At the DFT-r2SCAN level, LiHg₂IO₆ in R-3 shows an energy separation ΔE to the next valence band of 0.00 eV.

At the r2SCAN+rVV10 level, CsKPtSe₂ in Imm2 shows an energy separation ΔE to the next valence band of 0.80 eV.

According to r2SCAN+rVV10, CsBCl3 in Pnnm has an energy separation ΔE to the next valence band of 0.00 eV.

At the r2SCAN+rVV10 level, Cs2PbSn2S4 in C2/m shows an energy separation ΔE to the next valence band of 0.84 eV.

At the r2SCAN+rVV10 level, C13H18BrClO3 in P21 shows an energy separation ΔE to the next valence band of 0.00 eV.

At the r2SCAN+rVV10 level, Ba₂HgSbP in P2₁/m shows an energy separation ΔE to the next valence band of 0.58 eV.

At the r2SCAN+rVV10 level, RbHg2InS4 in I222 shows an energy separation ΔE to the next valence band of 0.13 eV.

At the DFT-r2SCAN level, BaSr₂(BO₃)₂ in C2/m shows an energy separation ΔE to the next valence band of 0.15 eV.

According to r2SCAN+rVV10, FrLaZnSe3 in Cmcm has an energy separation ΔE to the next valence band of 0.00 eV.

At the DFT-r2SCAN level, Cs₂GaF₅ in P4/mmm shows an energy separation ΔE to the next valence band of 0.19 eV.

According to DFT-r2SCAN, SrSO4 in P21/c has an energy separation ΔE to the next valence band of 0.00 eV.

According to r2SCAN+rVV10, BaCa₂CdCl₈ in P2/m has an energy separation ΔE to the next valence band of 0.02 eV.

According to r2SCAN+rVV10, Sc₂CI₂ in P-3m1 has an energy separation ΔE to the next valence band of 0.00 eV.

According to r2SCAN+U, Sr2NiTiO6 in Fm-3m has an energy separation ΔE to the next valence band of 0.00 eV.

According to DFT-r2SCAN, BiOSe in I4/mmm has an energy separation ΔE to the next valence band of 0.17 eV.

According to r2SCAN+rVV10, Cs₂Cu₂PdBr₆ in C2/m has an energy separation ΔE to the next valence band of 0.02 eV.